## BaSi7N10 (Pc), interstitial N, in the growth that favours it most
r2SCAN with HSE06 band edges results
E_form at the VBM (q = -3): 14.58 eV

## AgBi₃Te₅ (#12)
r2SCAN+rVV10 results
me* along b: 0.18 m₀
effective electron mass along a*: 0.38 m₀
conduction-band effective mass along c: 0.47 m₀

## AgCdAlTe₃ (#8), Ga_Cd center, 1 in 6
r2SCAN results
lattice parameter a: 14.92 Å
unit-cell edge length b: 4.441 Å
lattice constant c: 6.479 Å
average bond length at the dopant site (4 nearest neighbors): 2.813 Å
relative change in volume per atom: 0.007 %

## Ru₃Ir (#187)
LDA results
remark: doubtful: it includes the strain energy of another functional's geometry
E_form: 0.0 eV per atom

## LaFCl₂ (#160), at 8 GPa
HSE06+D3 results
hole conductivity effective mass (directional harmonic mean): 0.821 m₀

## Rb₂Sn₃Br₈ (#12)
r2SCAN results
r2SCAN band gap before spin-orbit correction: 2.84 eV

## HfZr₅ (#65)
r2SCAN results
unscreened plasma energy of the conduction electrons: 5.82 eV
smallest eigenvalue of the unscreened plasma frequency tensor: 5.49 eV
lowest volume plasmon energy Ep: 8.16 eV
−ε1/ε2 at 633 nm: 0.30
solar absorptance of an opaque sample: 36 %
luminous transmittance T_lum for a 10 nm thin film: 26 %

## Ba6GaGe2 (Immm)
r2SCAN results
magnetic moment per atom: 0.2 Bohr magnetons per atom

## Sc₂ZnN (#63)
r2SCAN results
PDOS(EF) of scandium 3d orbitals per eV per atom of Sc: 0.71
PDOS(EF) of zinc 3d orbitals per eV per atom of Zn: 0.010
PDOS(EF) of nitrogen 2p orbitals per eV per atom of N: 0.036

## BaAs₂O₆ (#15), (021) surface, terminated by 3 O, with O beneath, from the bulk band edges
HSE06 results
surface IP: 8.4 eV

## Im-3m W(110) on I4/mmm TiH2(112), fit 3
r2SCAN+rVV10 results
work of separation W_sep: 3.17 J/m²
minimum distance across the interface d_min: 1.97 Å
V_CPD: 1.66 eV

## Hf₄CuGe₄ (#12)
r2SCAN results
elastic shear modulus: 78.4 GPa
Young's modulus (Y): 199 GPa
Poisson ratio: 0.27
crystal density: 11.3 g cm⁻³
bulk modulus: 144 GPa
AU: 0.44